Task: estimate the PBE+U result for MnFeO2(OH)2 in Fdd2 (remark: the magnetic order is undecided).
Answer: maximum on-site magnetic moment 3.83 μ_B, spontaneous magnetization 0.00 T and energy of the lowest non-ferromagnetic order relative to the ferromagnetic state -99 meV per magnetic atom

Task: estimate the r2SCAN result for LaFe$_{2}$As$_{2}$ in I4/mmm, no. 139.
Answer: maximum on-site magnetic moment 2.75 μ_B, spontaneous magnetization 0.00 T, absolute value of the spin polarization at E$_{F}$ 0.0 % and energy of the lowest non-ferromagnetic order relative to the ferromagnetic state -43 meV per magnetic atom